With DFT (r2SCAN), we obtain for Cu2Au2Ga (space group Cmc21) a mean interband ε2 from 800 to 2500 nm of 51. Calculations on PtTi2Te6 (space group P-31m) with r2SCAN+rVV10 yield a mean interband ε2 from 800 to 2500 nm of 17. With DFT (r2SCAN), we obtain for orthorhombic Zr3Zn5 (space group Cmmm) a mean interband ε2 from 800 to 2500 nm of 31. Calculations on LaV2Ir2 (space group I4/mmm) with DFT (r2SCAN) yield a mean interband ε2 from 800 to 2500 nm of 35.